First-principles data

ordered Sr0.5Ca0.5Te0.5Se0.5 [Pnma] by r²SCAN+rVV10 -> theoretical band gap 1.98 eV
Ba4SiTeI2 [P2/m] by DFT-HSE06 -> theoretical band gap 0.33 eV
ordered Ta0.4Nb0.6 [Fmmm] by DFT-r2SCAN -> theoretical band gap 0.00 eV
C14H12N2O4 [P-1] by HSE06+D3(BJ) -> theoretical band gap 4.03 eV
niobium monoselenide [Cmcm] by WC -> theoretical band gap 0.00 eV
RbEuP4O12 [P2_1/c] by DFT-HSE06 -> theoretical band gap 3.72 eV
potassium metaaluminate [P6_3/mmc] by DFT-HSE06 -> theoretical band gap 6.33 eV
Cd2ZnS2Te [Imm2] by DFT-HSE06 -> theoretical band gap 1.41 eV
Sr2ErBiO6 [P2_1/c] by DFT-HSE06 (remark: 4f levels left out) -> theoretical band gap 3.79 eV
Cu2MnHfS4 [I-42m], (010) in-plane biaxial strain of +2%, no out-of-plane cell relaxation by LC-ωPBE -> theoretical band gap 7.63 eV
TlPbDyCl6 [P-31c] by DFT-HSE06 (remark: 4f levels left out) -> theoretical band gap 4.99 eV
Mg5Te4S [P3m1] by DFT-HSE06 -> theoretical band gap 2.46 eV